Computed values

1. niobium(IV) oxide (P2₁/c): r2SCAN+rVV10 modulus of rigidity (G) 87 GPa, Young's modulus 233 GPa; vs measured: NbO2 (tetragonal, I41/a): shear modulus = 97.7 GPa (298 K, Hill average from single-crystal constants, ultrasonic pulse)
2. CoPtF6 (R-3): HSE computed band gap 3.50 eV
3. Mg3Pd2Ga (Fd-3m): r²SCAN orbital-resolved DOS at EF for Pd 4d (eV⁻¹ per Pd atom) 0.21, orbital-resolved DOS at EF for Ga 4s (eV⁻¹ per Ga atom) 0.088, orbital-resolved DOS at EF for Ga 4p (eV⁻¹ per Ga atom) 0.72
4. Hf₃Rh₄Ge₂Si₂ (Immm): r²SCAN volume-normalized absorption cross section of a small nanosphere in water (400–700 nm) 12 μm²/μm³, volume-normalized absorption cross section of a small nanosphere in water (700–1350 nm) 4.9 μm²/μm³
5. Rh₃Tl₂S₂ (R-3m): G₀W₀@r2SCAN hot-electron lifetime at 2 eV (G0W0) 4.4 fs, λ_IMFP of electrons at an energy of 2 eV (G0W0) 2.2 nm, λ_IMFP of electrons at an energy of 5 eV (G0W0) 1.35 nm, hot-hole lifetime at 2 eV (G0W0) 2.4 fs, hole IMFP at 2 eV (G0W0) 0.5 nm
6. AuAg3In8 (Pm-3m): optB88-vdW DOS near EF (about ±0.4 eV) 0.375 states/eV per atom
7. NbCuAl (Amm2): r²SCAN orbital-resolved DOS at EF for Nb 4d (eV⁻¹ per Nb atom) 0.93, orbital-resolved DOS at EF for Cu 3d (eV⁻¹ per Cu atom) 0.15, orbital-resolved DOS at EF for Al 3p (eV⁻¹ per Al atom) 0.16
8. Ca₂LaRuO₆ (P-1): r²SCAN incompressibility 141 GPa
9. Sr2Ag6Zn (P-3m1): r²SCAN Ag 4d orbital occupancy per atom 9.9, occupied Ag 4d band centre relative to EF -4.87 eV, Zn 3d orbital occupancy per atom 10, occupied Zn 3d band centre relative to EF -7.28 eV
10. Ir₃ZnB₂ (Pmma): r²SCAN unscreened intraband plasma energy 4.86 eV, smallest principal Drude plasma energy ħω_p 3.62 eV, solar energy absorption of an opaque layer 47 %, luminous transmittance T_lum for a 10 nm thin film 33 %, hyperbolic bandwidth 0.00 eV, mean interband ε″ (800–2500 nm) 24
11. HfNbB₃ (Cmcm): r²SCAN mean Hf Bader volume 11.2 Å³, mean Nb Bader volume 13.3 Å³, mean B Bader volume 9.3 Å³
12. single-layer MoSe₂ contacted by Mo(110): r2SCAN+rVV10 with HSE06 band edges (remark: this method failed a lab check: a barrier's change between two contacts, against spectra) n-type Schottky barrier height 0.767 eV, p-type Schottky barrier height 1.04 eV
13. ZrFe₄Ag (F-43m): r²SCAN EFG Vzz (Zr) 0.00 ×10²¹ V/m², EFG Vzz (Fe) -6.88 ×10²¹ V/m², ηQ(Fe) 0.00, EFG Vzz (Ag) 0.00 ×10²¹ V/m²
14. thorium(IV) selenide (P4/nmm): GGA-PBEsol ρ 8.572 g/cm^3, mean nearest-neighbour distance 2.923 angstrom, a 4.457 angstrom, length of lattice vector c 7.606 angstrom, mean distance d_avg of the 9 nearest atoms from the Th site 3.079 angstrom; vs measured: ThSe2 (PbCl2 type, Pnma): density = 8.5 g/cm³ (X-ray density, X-ray diffraction)
15. cubic Y2O3 (Ia-3), Ca on Y's site next to Hf on Y's site: PBE0 complex binding energy ((Ca_Y–Hf_Y)• formed from Ca_Y× + Hf_Y•, > 0 is attractive) 0.17 eV, complex binding energy ((Ca_Y–Hf_Y)× formed from Ca_Y′ + Hf_Y•, > 0 is attractive) 0.37 eV, complex binding energy ((Ca_Y–Hf_Y)′ formed from Ca_Y′ + Hf_Y×, > 0 is attractive) 0.15 eV
16. La₂Cu₃Zn₂ (C2/m): r²SCAN unscreened intraband plasma energy 3.37 eV, smallest principal Drude plasma energy ħω_p 2.77 eV, position of the lowest plasmon resonance 11.83 eV, plasmonic figure of merit −ε′/ε″ at 633 nm 0.57, solar energy absorption of an opaque layer 35 %, luminous transmittance T_lum for a 10 nm thin film 31 %